Computed values

[DFT-r2SCAN] Pu5Os3 (space group I4/mcm): C_abs/V of a small sphere in water (400–700 nm) = 11 μm²/μm³, C_abs/V of a small sphere in water (700–1350 nm) = 3.6 μm²/μm³
[DFT-r2SCAN] Pt2Ga3 (space group P-3m1): resistivity × MFP, worst axis = 25.8 ×10⁻¹⁶ Ω m²
[r2SCAN+rVV10] InSeS (space group P21/c), at 300 K: percentage ratio of third-order to harmonic forces under classical thermal sampling = 19, percent 4-phonon contribution to τ⁻¹ of heat-carrying phonons = 9, coherences' conductivity κC as a percentage of total lattice thermal conductivity = 6
[DFT-HSE06] SrAgSeBr (space group R-3m): computed direct gap Eg^dir = 2.49 eV, computed fundamental gap including spin–orbit effects = 2.40 eV
[PBEsol+U] Cs2RbMnO4 (space group Imm2), uud spin arrangement: net spin moment = 0.08 μB/atom
[r2SCAN + spin-orbit coupling] Ag2HgSnSe3S (space group Cm), conduction electrons (remark: The undoped crystal's own electrons and holes change the coefficient by 10 μV/K or more up to 10¹⁸ per cm³ at 600 K and up to 10¹⁹ at 900 K, and the second set's often at heavier doping and lower temperature too. Those values hang on the gap, and on giving electrons and holes the same relaxation time. r2SCAN usually makes a gap too narrow. HSE06 gives these bands a gap of 0.57 eV): 300 K Seebeck coefficient when doped to 1e+18 carriers per cubic centimeter = -158 μV/K, 300 K Seebeck coefficient when doped to 1e+19 carriers per cubic centimeter = -59 μV/K
[DFT-r2SCAN] α-quartz SiO2 (space group P3221), vacancy of O next to a vacancy of Si (remark: a lower state of v_O–v_Si(+2) may be missing; v_O–v_Si(+2) may not be converged): (2+/0) transition level above the valence band = 0.90 eV
[DFT-r2SCAN] CuHg2GaS4 (space group I-4): ΔHf = -0.46 eV atom⁻¹
[SevenNet-l3i5+D3(BJ) (machine-learned potential)] H8TiP2F6 (space group P-3m1): ΔHf = -1.33 eV atom⁻¹
[r2SCAN+rVV10 shifted to the HSE06 gap] C24H34O6 (space group C2): static refractive index n(0) = 1.66, ε∞ = 2.77, RI at 589 nm = 1.70, Δn (long-wavelength limit) = 0.144, birefringence (λ = 589 nm) = 0.164, constringence = 28
[r2SCAN + spin-orbit coupling] CaGeSe2 (space group Pmn21): valence-band spin splitting Δv = 48 meV, conduction band spin-splitting energy = 62 meV
[r2SCAN+rVV10 with HSE06 band edges] ordered Cd0.5Zn0.5Te (space group P-4m2), Tb substitutional on Cd, at the chemical potential limit most favorable to the defect: formation energy with the Fermi level at midgap = 1.24 eV
[r2SCAN+rVV10 with HSE06 band edges] Pt2Ge3 (100) (Pnma)/MgAl2C2 (10-11) (P-3m1) stack (remark: this method failed a lab check: a barrier's change between two metals on one substrate): ΦBn = 1.97 eV, ΦBp = 0.56 eV
[r2SCAN+rVV10] Ba3NF3 (space group R-3): elastic shear modulus = 17 GPa, Young's modulus E = 46 GPa
[DFT-r2SCAN] Y3MgRh8 (space group R3m): Im ε_inter at ħω = 3 eV = 13, Im ε_inter at ħω = 5 eV = 7.4
[DFT-r2SCAN] Ba2MgIn3 (space group Cm): elastic shear modulus = 21.2 GPa, Young's modulus E = 52.0 GPa, ν = 0.23, density = 5.38 g/cm³, modulus of hydrostatic compression = 31.3 GPa, elastic anisotropy (universal index) = 0.45